Calculated properties

1. Pd<sub>2</sub>AuZn (space group P4/mmm, no. 123): vdW-DF2 calculated E<sub>gap</sub> 0.00 eV
2. Cd<sub>5</sub>S<sub>2</sub>Se<sub>3</sub> (space group I4/mmm, no. 139), -2.4% uniaxial strain along [001]: PBEsol calculated E<sub>gap</sub> 0.00 eV
3. Cs<sub>2</sub>NaAmBr<sub>6</sub> (space group Fm-3m, no. 225): HSE06 calculated E<sub>gap</sub> 2.53 eV
4. Li<sub>2</sub>TlTmCl<sub>6</sub> (space group R-3, no. 148): HSE06 (remark: 4f levels left out) calculated E<sub>gap</sub> 5.59 eV
5. RbCdBrCl2 (space group P4/mmm): HSE06 calculated E<sub>gap</sub> 2.68 eV
6. Li2MoO4 (space group Fd-3m): HSE06 calculated E<sub>gap</sub> 5.62 eV
7. CaMg<sub>5</sub>As<sub>4</sub> (space group P-3m1, no. 164): LAK calculated E<sub>gap</sub> 1.65 eV
8. Hf<sub>2</sub>Zr<sub>2</sub>CuZnGa<sub>2</sub> (space group R3m, no. 160), 4 + 4 superlattice: MS-PBEl calculated E<sub>gap</sub> 0.00 eV